Simulation summary

PBEsol gives Li3Zr3PdPt2Ga3 (space group Imm2) a volume of 15.4 Å³ per atom. r2SCAN gives anticotunnite lithium sulfide a mean phonon frequency (Li) of 319 cm-1 and a mean phonon frequency (S) of 205 cm-1. HSE06 with spin–orbit coupling predicts that Ba5Cd2Sb4O2 (space group C2/m) has a undoped Seebeck coefficient (third, 300 K) of -487 μV/K, a undoped Seebeck coefficient (third, 600 K) of 234 μV/K and a undoped Seebeck coefficient (third, 900 K) of 188 μV/K. r2SCAN predicts that BaLa5In4 (space group P4/mmm) has a volume of 34.9 Å³ per atom. HISS+SOC gives ordered HgSe0.25Te0.75 (space group I-42m) (keeping the Cd4SeTe3 lattice) a calculated band gap of 0.00 eV. r2SCAN predicts that BaPd5Bi2 (space group Immm) has a reflectance (450 nm) of 46 %, a reflectance (550 nm) of 52 %, a reflectance (633 nm) of 54 % and a reflectance (650 nm) of 55 %. r2SCAN with spin–orbit coupling gives ZrRuIrAl (space group F-43m) a valence split off energy of 0.26 eV, a valence spin splitting of 27 meV and a conduction spin splitting of 2 meV. r2SCAN+rVV10 gives Zr(HPO3)2 (zirconium phosphite) (space group P-3) an energy of formation of -2.33 eV per atom. r2SCAN gives Ca2ScZn3 (space group Cmmm) a permittivity at 633 nm (ε1) of -3.2 and a permittivity at 633 nm (ε2) of 11. In the lab, FeS (hexagonal) shows an ordered moment of 4 μB (for Fe, neutron diffraction). r2SCAN gives FeS (iron(II) sulfide) (space group P-6m2) (remark: not the ground state) a density of states within about 0.2 eV of the Fermi level of 0.417 states/eV per atom, a mean Fermi velocity of 2.514 10⁵ m/s, a spin polarisation near the Fermi level of -12.69 % and a largest spin moment on one atom of 3.500 μB. r2SCAN gives Cu2SiTe3 (space group Pnma) (temperature: 300) a lattice thermal conductivity along c at 300 K by the Boltzmann equation in r2SCAN of 1.95 W/(m K). r2SCAN with HSE06 band edges predicts that lead incorporated on the bismuth sublattice (Pb_Bi) in BGO (bismuth germanate) (at the chemical potential limit most favorable to the defect) has a formation energy with Fermi level at valence band top (charge +1) of 0.25 eV, a formation energy with Fermi level at valence band top (charge 0) of 1.14 eV and a formation energy with Fermi level at valence band top (charge -1) of 2.51 eV. r2SCAN shifted to the HSE06 gap predicts that rock-salt CaS (space group Fm-3m) has an onset of direct absorption at 10 per μm of 4.40 eV, a direct absorption at 589 nm of 0.00 per μm and an efficiency of an ideal solar cell 0.5 μm thick by direct absorption of 0.0 %. r2SCAN+rVV10 predicts that BaLaAuTeS2 (space group Cmcm) has an electrons per atom (filled shells, Ba 5p) of 6.0, a band centre from the valence band top (filled shells, Ba 5p) of -13.34 eV, an electrons per atom (filled shells, La 5d) of 1.9, an electrons per atom (filled shells, La 4f) of 0.2, a band centre from the valence band top (filled shells, La 4f) of -1.63 eV and an electrons per atom (filled shells, Au 5d) of 9.7. HSE06 gives CuZn2F8 (space group P-1) a calculated band gap of 1.55 eV. r2SCAN predicts that Ho3Ir (space group Pnma) has an elastic constant (C44) of 13.4 GPa, an elastic constant (C55) of 35.7 GPa and an elastic constant (C66) of 37.6 GPa. r2SCAN predicts that Ca2La2PdPt2 (space group C2/m) has a reflectance (450 nm) of 36 %, a reflectance (550 nm) of 42 %, a reflectance (633 nm) of 46 % and a reflectance (650 nm) of 46 %. r2SCAN with spin–orbit coupling gives electron transport in Cs3B6H12S4Br (space group P63mc) a Seebeck coefficient at 300 K (doping 1e+18 per cm³) of -680 μV/K, a Seebeck coefficient at 300 K (doping 1e+19 per cm³) of -482 μV/K, a Seebeck coefficient at 300 K (doping 1e+20 per cm³) of -286 μV/K and a Seebeck coefficient at 300 K (doping 1e+21 per cm³) of -113 μV/K. r2SCAN predicts that Sc2AgAl8 (space group P4/mmm) has a field gradient Vzz (Sc) of -0.26 ×10²¹ V/m², a field gradient's asymmetry (Sc) of 0.00, a quadrupole coupling size (Sc) of 1.38 MHz, a highest NQR line (Sc) of 0.295 MHz, a field gradient Vzz (Ag) of 2.97 ×10²¹ V/m² and a field gradient's asymmetry (Ag) of 0.00. r2SCAN gives Sc2Co3Si (space group R-3m) a Curie temperature of 449 K, a mean field temperature of 595 K, a Curie Weiss temperature of 595 K and a magnon bandwidth of 558 meV. r2SCAN+rVV10 gives 1L-MoSSe (S side down) contacted by Mo (111) a unrelaxed work of separation of 2.345 J/m², a spacing of 1.783 Å, a work function of the contact of 4.029 eV and a change of vacuum level on adding the sheet of 0.268 eV. rev-vdW-DF2 gives a thin film exposing the (110) face of Ru4RhAl5 (around 9 Å thick, {310} surface in the parent cubic setting, substitutional In on the outermost Al sites) a work function of 4.32 eV. r2SCAN0 predicts that EuIr2Si2 (space group I4/mmm) has a spin moment of Eu of 6.88 μB. r2SCAN+rVV10 predicts that ZnGa2GeAs4 (space group I-42m) has a net moment of 0.00 μB per atom. rVV10 predicts that C14H10N4O4 (space group P-1) (-0.8% [100] uniaxial strain) has a mean electron mass of 3.65 electron masses. r2SCAN gives NbMn4P2 (space group P42/mnm) a volume of 12.4 Å³ per atom. r2SCAN predicts that Zr6IrC4 (space group Cmcm) has a resistivity times mean free path along worst axis of 64.6 ×10⁻¹⁶ Ω m². AM05 gives Co3Si (space group Pm-3m) a lowest optical phonon at the zone centre (negative if imaginary) of 202.0 cm⁻¹. r2SCAN predicts that Li3F2Cl (space group P-3m1) has a mean electron mass of 0.77 electron masses. HSE06 gives Cu2(OH)3Cl (copper oxychloride) (space group C2/m) a calculated least direct gap of 3.53 eV. r2SCAN predicts that Ca2MgPd2 (space group Immm) has an elastic constant (C11) of 97.2 GPa, an elastic constant (C12) of 51.2 GPa, an elastic constant (C13) of 42.5 GPa, an elastic constant (C22) of 107 GPa, an elastic constant (C23) of 29.8 GPa and an elastic constant (C33) of 83.5 GPa. r2SCAN with HSE06 band edges gives a hydrogen interstitial (H_i) in NaLaGa4S8 (space group Fddd) (at the chemical potential limit most favorable to the defect) a formation energy with Fermi level at valence band top (charge +1) of -0.32 eV and a formation energy with Fermi level at valence band top (charge -1) of 3.91 eV.